At the r2SCAN+rVV10 level, HfTe5 (hafnium pentatelluride) (No. 63) shows a phonon contribution to the entropy (T = 50 K) of 52.8 J/(mol K), a phonon contribution to the entropy (T = 100 K) of 123.6 J/(mol K), a phonon contribution to the entropy (T = 200 K) of 216.6 J/(mol K), a phonon contribution to the entropy (T = 298 K) of 274.2 J/(mol K), a phonon contribution to the entropy (T = 600 K) of 377.4 J/(mol K) and a phonon contribution to the entropy (T = 1000 K) of 453.6 J/(mol K). When it is measured, the standard entropy is 274.3 J/(mol K) (298.15 K).
At the r²SCAN level, Hf2 Pd3 Zn1 (No. 99) shows an E above hull of 0.0 meV/atom, a cohesive energy of 5.15 eV/atom, an electronic DOS g(EF) of 0.38 per eV per atom, a γ_bare of 5.34 mJ/(mol K²), a D_calc of 12.24 g/cm³ and a formation energy per atom including spin-orbit coupling of -0.732 eV/atom.
According to r2SCAN, harmonic, D022-TiGa3 has a high-to-low edge ratio of the lowest-lying vibrational band gap at the r2SCAN level (1 if no gap opens) of 1, a zero-point energy (r2SCAN) of 31.9 meV/atom, a DFT (r2SCAN) vibrational entropy at T = 298 K of 129.2 J/(mol K) and a r2SCAN harmonic volumetric specific heat at 298 K of 2.52 MJ/(m³·K).
At the r²SCAN level, Ca4SeTe3 (Cmmm) shows a min. optical phonon freq. at Γ (imag. as negative) of 62.83 1/cm, a mean linear thermal expansivity at 300 K of 15.35 ×10⁻⁶ K⁻¹, a thermodynamic Grüneisen parameter γth at 300 K of 1.517, a constant-pressure heat capacity at 300 K of 196.48 J/(mol K) and a S at 298.15 K of 311.84 J/(mol K).
According to PBEsol+DMFT, Al4 Nb1 Zr1 (No. 216) has an electronic specific-heat coefficient γ of 5.160 mJ/(mol K²).
According to r²SCAN, Ca4 Y1 Zn5 (No. 123) has an E above hull of 25 meV/atom, a cohesive energy of 2.24 eV/atom, an electronic DOS g(EF) of 0.63 per eV per atom, a γ_bare of 14.8 mJ/(mol K²) and a D_calc of 3.98 g/cm³.
According to r2SCAN+rVV10, Ba2CuS3 (Immm) has an E above hull of 49 meV/atom, a cohesive energy of 4.66 eV/atom, an electronic DOS g(EF) of 0.11 per eV per atom, a γ_bare of 1.56 mJ/(mol K²) and a D_calc of 4.54 g/cm³.
According to r²SCAN, Zn-alloyed NiSn (Zn site fraction 1/10 on the Sn sublattice) has an excess volume relative to the pure elements of -9.00 %, a formation energy relative to the pure elements of -0.224 eV/atom and an energy relative to the lowest-energy decomposition products of 0.048 eV/atom.
At the r²SCAN level, Ga2 Pd3 Sr3 (No. 63) shows an E above hull of 44 meV/atom, a cohesive energy of 3.59 eV/atom, an electronic DOS g(EF) of 0.48 per eV per atom, a γ_bare of 9.12 mJ/(mol K²) and a D_calc of 6.21 g/cm³.
At the r²SCAN level, Ag1 Ni1 P2 Sr2 (No. 187) shows an E above hull of 96 meV/atom, a cohesive energy of 3.83 eV/atom, an electronic DOS g(EF) of 0.34 per eV per atom, a γ_bare of 4.80 mJ/(mol K²) and a D_calc of 5.14 g/cm³.
At the r²SCAN level, Cu1 K1 Nd2 S4 (No. 63) shows an isochoric molar heat capacity at 50 K of 63.2 J/(mol K), an isochoric molar heat capacity at 100 K of 126.4 J/(mol K), an isochoric molar heat capacity at 200 K of 173.6 J/(mol K), an isochoric molar heat capacity at 298 K of 187.2 J/(mol K), an isochoric molar heat capacity at 600 K of 196.0 J/(mol K) and an isochoric molar heat capacity at 1000 K of 198.4 J/(mol K).
According to GGA-PBEsol, Ag1 Sc1 Se2 (No. 113) has a min. optical phonon freq. at Γ (imag. as negative) of 49.60 1/cm, a mean linear thermal expansivity at 300 K of 14.38 ×10⁻⁶ K⁻¹, an α⊥c(300 K) of 29.61 ×10⁻⁶ K⁻¹, a linear thermal expansivity along c at 300 K of -16.09 ×10⁻⁶ K⁻¹, a thermodynamic Grüneisen parameter γth at 300 K of 1.547 and a constant-pressure heat capacity at 300 K of 97.56 J/(mol K).
According to r²SCAN, Bi1 F12 K6 (No. 148) has an E above hull of 106 meV/atom, a cohesive energy of 3.44 eV/atom, an electronic DOS g(EF) of 0.64 per eV per atom, a γ_bare of 28.7 mJ/(mol K²), a D_calc of 2.79 g/cm³ and a formation energy per atom including spin-orbit coupling of -2.470 eV/atom.
At the r2SCAN+rVV10 level, Br4 K1 Tl1 (No. 52) shows an isochoric molar heat capacity at 50 K of 92.4 J/(mol K), an isochoric molar heat capacity at 100 K of 126.0 J/(mol K), an isochoric molar heat capacity at 200 K of 142.8 J/(mol K), an isochoric molar heat capacity at 298 K of 146.4 J/(mol K), an isochoric molar heat capacity at 600 K of 148.8 J/(mol K) and an isochoric molar heat capacity at 1000 K of 149.4 J/(mol K).
At the first-order quasi-harmonic phonons in HSE06 (with r2SCAN's k-mesh correction) level, chalcopyrite magnesium silicon arsenide (MgSiAs2) (No. 122) shows a coefficient of linear thermal expansion αL at 300 K, averaged over directions (HSE06 hybrid functional) of 4.5 ×10⁻⁶ K⁻¹, a HSE06 average coefficient of linear thermal expansion between 300 and 1000 K of 5.3 ×10⁻⁶ K⁻¹, a Grüneisen γ (300 K, HSE06) of 0.55, a (∂P/∂T)_V at 300 K (HSE06) of 0.86 MPa/K, a HSE06 bulk modulus (Reuss average) at 300 K of 63.7 GPa and a HSE06 isobaric heat capacity at 300 K of 88.8 J/(mol K).
According to r²SCAN, Ag1 Pd2 Zr1 (No. 59) has an E above hull of 42 meV/atom, a cohesive energy of 4.76 eV/atom, an electronic DOS g(EF) of 0.42 per eV per atom, a γ_bare of 3.96 mJ/(mol K²) and a D_calc of 10.2 g/cm³.
At the r²SCAN level, Th(SO4)(OH)2 (Pnma) shows an isochoric molar heat capacity at 50 K of 32 J/(mol K), an isochoric molar heat capacity at 100 K of 71 J/(mol K), an isochoric molar heat capacity at 200 K of 123 J/(mol K), an isochoric molar heat capacity at 298 K of 157 J/(mol K), an isochoric molar heat capacity at 600 K of 204 J/(mol K) and an isochoric molar heat capacity at 1000 K of 223 J/(mol K).
At the r2SCAN+rVV10 level, amorphous 55In2O3-24.8WO3-20.2MgO (mol%) (remark: a learned potential made the glass) shows a lattice vibrational entropy at 300 K of 2.61 k_B per atom and a zero-point energy (ZPE) of 64.7 meV/atom.
At the r²SCAN level, La1 Pd10 Sr1 (No. 47) shows an E above hull of 0.0 meV/atom, a cohesive energy of 4.39 eV/atom, an electronic DOS g(EF) of 0.92 per eV per atom, a γ_bare of 26.0 mJ/(mol K²) and a D_calc of 9.65 g/cm³.
According to r²SCAN, F2 Ge2 O3 (No. 2) has an isochoric molar heat capacity at 50 K of 9.8 J/(mol K), an isochoric molar heat capacity at 100 K of 41.3 J/(mol K), an isochoric molar heat capacity at 200 K of 95.9 J/(mol K), an isochoric molar heat capacity at 298 K of 126.0 J/(mol K), an isochoric molar heat capacity at 600 K of 158.9 J/(mol K) and an isochoric molar heat capacity at 1000 K of 168.7 J/(mol K).
At the r²SCAN level, O13 Ta6 (No. 12) shows an E above hull of 99 meV/atom, a cohesive energy of 7.32 eV/atom, an electronic DOS g(EF) of 0.31 per eV per atom, a γ_bare of 13.9 mJ/(mol K²), a D_calc of 8.42 g/cm³ and a formation energy per atom including spin-orbit coupling of -2.862 eV/atom.
At the r²SCAN level, C2 Hf1 Nb3 Sn2 (No. 156) shows an E above hull of 9 meV/atom, a cohesive energy of 6.49 eV/atom, an electronic DOS g(EF) of 0.51 per eV per atom, a γ_bare of 9.52 mJ/(mol K²), a D_calc of 9.21 g/cm³ and a formation energy per atom including spin-orbit coupling of -0.567 eV/atom.
According to PBEsol+DMFT, A15 Mo3Sn (No. 223) has an electronic specific-heat coefficient γ of 6.376 mJ/(mol K²).
At the PBEsol+DMFT level, La1 Ti2 Zn1 (No. 123) (in the LaSc2Zn lattice) shows an electronic specific-heat coefficient γ of 26.916 mJ/(mol K²).